{"formula": "Ag3Bi3SnSe8", "sg": "R-3m", "case": "Mössbauer hyperfine parameters of 119Sn", "xc": "r²SCAN+rVV10", "Sn Mössbauer isomer shift with respect to CaSnO3 or SnO2 [mm/s]": 1.46, "electric quadrupole splitting at the tin nucleus [mm/s]": 0.09, "principal component of the electric field gradient at the tin site [×10²¹ V/m²]": -1.03, "η_Q(Sn)": 0.00}
{"formula": "SrCaNi8Sn4", "sg": "I422", "case": "Mössbauer hyperfine parameters of 119Sn", "xc": "r²SCAN", "Sn Mössbauer isomer shift with respect to CaSnO3 or SnO2 [mm/s]": 1.48, "electric quadrupole splitting at the tin nucleus [mm/s]": -0.97, "principal component of the electric field gradient at the tin site [×10²¹ V/m²]": 11.0, "η_Q(Sn)": 0.62}
{"formula": "PdCrSnO6", "sg": "P42nm", "case": "119Sn Mössbauer spectrum", "xc": "r²SCAN", "Sn Mössbauer isomer shift with respect to CaSnO3 or SnO2 [mm/s]": 0.15, "electric quadrupole splitting at the tin nucleus [mm/s]": -0.54, "principal component of the electric field gradient at the tin site [×10²¹ V/m²]": 6.26, "η_Q(Sn)": 0.51}
{"formula": "YCuSnTe3", "sg": "Cmcm", "case": "Mössbauer hyperfine parameters of 119Sn", "xc": "r²SCAN+rVV10", "Sn Mössbauer isomer shift with respect to CaSnO3 or SnO2 [mm/s]": 3.74, "electric quadrupole splitting at the tin nucleus [mm/s]": 0.41, "principal component of the electric field gradient at the tin site [×10²¹ V/m²]": -4.77, "η_Q(Sn)": 0.49}
{"formula": "Au5Sn", "sg": "Cmmm", "case": "Mössbauer hyperfine parameters of 119Sn", "xc": "r²SCAN", "Sn Mössbauer isomer shift with respect to CaSnO3 or SnO2 [mm/s]": 2.18, "electric quadrupole splitting at the tin nucleus [mm/s]": -0.11}
{"formula": "Y2Ga3Sn", "sg": "Pmm2", "case": "Mössbauer hyperfine parameters of 119Sn", "xc": "r²SCAN", "Sn Mössbauer isomer shift with respect to CaSnO3 or SnO2 [mm/s]": 1.62, "electric quadrupole splitting at the tin nucleus [mm/s]": 0.55, "principal component of the electric field gradient at the tin site [×10²¹ V/m²]": -6.59, "η_Q(Sn)": 0.20}
{"formula": "Be2SnGeP4", "sg": "I-4", "case": "Mössbauer hyperfine parameters of 119Sn", "xc": "r²SCAN", "Sn Mössbauer isomer shift with respect to CaSnO3 or SnO2 [mm/s]": 1.62, "electric quadrupole splitting at the tin nucleus [mm/s]": 0.01, "principal component of the electric field gradient at the tin site [×10²¹ V/m²]": -0.147, "η_Q(Sn)": 0.00}
{"formula": "PdSnF6", "sg": "P-31c", "case": "Mössbauer hyperfine parameters of 119Sn", "xc": "r²SCAN", "Sn Mössbauer isomer shift with respect to CaSnO3 or SnO2 [mm/s]": -0.27, "electric quadrupole splitting at the tin nucleus [mm/s]": 0.12, "principal component of the electric field gradient at the tin site [×10²¹ V/m²]": -1.44, "η_Q(Sn)": 0.00}
{"formula": "Zr2Pt9Sn", "sg": "P4/mmm", "case": "119Sn Mössbauer spectrum", "xc": "r²SCAN", "Sn Mössbauer isomer shift with respect to CaSnO3 or SnO2 [mm/s]": 1.44, "electric quadrupole splitting at the tin nucleus [mm/s]": -0.14, "principal component of the electric field gradient at the tin site [×10²¹ V/m²]": 1.72, "η_Q(Sn)": 0.00}
{"formula": "AuSn2As", "sg": "R-3m", "case": "Mössbauer hyperfine parameters of 119Sn", "xc": "r²SCAN", "Sn Mössbauer isomer shift with respect to CaSnO3 or SnO2 [mm/s]": 2.51, "electric quadrupole splitting at the tin nucleus [mm/s]": 0.16, "principal component of the electric field gradient at the tin site [×10²¹ V/m²]": -1.96, "η_Q(Sn)": 0.00}
{"formula": "SrGaSn", "sg": "P3m1", "case": "119Sn Mössbauer spectrum", "xc": "r²SCAN", "Sn Mössbauer isomer shift with respect to CaSnO3 or SnO2 [mm/s]": 1.90, "electric quadrupole splitting at the tin nucleus [mm/s]": 0.16, "principal component of the electric field gradient at the tin site [×10²¹ V/m²]": -1.91, "η_Q(Sn)": 0.00}
{"formula": "KSnCl2F", "sg": "P2_1/m", "case": "Mössbauer hyperfine parameters of 119Sn", "xc": "r²SCAN+rVV10", "Sn Mössbauer isomer shift with respect to CaSnO3 or SnO2 [mm/s]": 3.64, "electric quadrupole splitting at the tin nucleus [mm/s]": 1.57, "principal component of the electric field gradient at the tin site [×10²¹ V/m²]": -18.8, "η_Q(Sn)": 0.18}
{"formula": "LaRh2SnP", "sg": "P4/nmm", "case": "Mössbauer hyperfine parameters of 119Sn", "xc": "r²SCAN", "Sn Mössbauer isomer shift with respect to CaSnO3 or SnO2 [mm/s]": 1.72, "electric quadrupole splitting at the tin nucleus [mm/s]": 0.18, "principal component of the electric field gradient at the tin site [×10²¹ V/m²]": -2.17, "η_Q(Sn)": 0.00}
{"formula": "MnAu6Sn", "sg": "C2/m", "case": "119Sn Mössbauer spectrum", "xc": "r²SCAN", "Sn Mössbauer isomer shift with respect to CaSnO3 or SnO2 [mm/s]": 2.26, "electric quadrupole splitting at the tin nucleus [mm/s]": -0.39, "principal component of the electric field gradient at the tin site [×10²¹ V/m²]": 4.61, "η_Q(Sn)": 0.36}